1. MgAl2B28 (space group P1): the study of doping limits (r2SCAN, against HSE06's band edges) n-type Fermi-level limit below E$_C$ 0.24 eV, p-type pinning energy relative to the VBM 0.45 eV
2. rhombohedral La6 Mo1 O12 (space group R$\bar{3}$, no. 148): the study of doping limits (r2SCAN, against HSE06's band edges) n-type Fermi-level limit below E$_C$ 0.64 eV, p-type pinning energy relative to the VBM 1.36 eV